First-principles data

r²SCAN gives Zr4CN [C2/m] a unit cell volume (Z = 2) of 202.3 Å³.
r²SCAN predicts that Fe5Co3 [R-3m] has a unit cell volume (hexagonal axes, Z = 3) of 273.6 Å³.
LDA predicts that NaKSe [R-3m] has a unit cell volume (hexagonal axes) of 563.7 Å³ and a number of formula units Z of 6.
GGA-PBEsol predicts that SrGeP2O8 [C2/m] has a unit cell volume (24 atoms) of 293.0 Å³.